## La8CoAg2 (C2/m)
r²SCAN results
average volume per atom: 30.6 Å³/atom

## V3Sn (Cmcm)
r²SCAN results
real permittivity ε′ at 633 nm: 4.0
optical dielectric constant (imaginary part, 633 nm): 23